Calculated properties

Crystal	Symmetry	experiment	Theory	Result
Cs2Na2NpSe4	C2/m	-	r2SCAN+rVV10	cohesive energy 3.63 eV/atom; density 5.03 g/cm³; formation energy with spin-orbit coupling -1.454 eV/atom
Ba2O	P4/nmm	-	r2SCAN+rVV10	cohesive energy 4.27 eV/atom; density 3.94 g/cm³
RbCl2	I4/mmm	-	AFQMC	cohesive energy 2.677 eV/atom
Ba4As2Cl	R-3m	-	r2SCAN+rVV10	cohesive energy 3.95 eV/atom; density 4.04 g/cm³
Y3P	Pnma	-	r2SCAN+rVV10	cohesive energy 5.03 eV/atom; density 4.69 g/cm³
GeO2	I-42d	GeO2 (phase not stated): cohesive energy = 5.01 eV per atom (heats of formation)	AFQMC	cohesive energy 4.994 eV/atom
PuH2I3	P-1	-	r2SCAN+rVV10	cohesive energy 3.02 eV/atom; density 4.96 g/cm³; formation energy with spin-orbit coupling -0.874 eV/atom
Ce2OsRhAs2O2	P-4m2	-	DFT-r2SCAN	cohesive energy 6.14 eV/atom; density 9.04 g/cm³; formation energy with spin-orbit coupling -2.014 eV/atom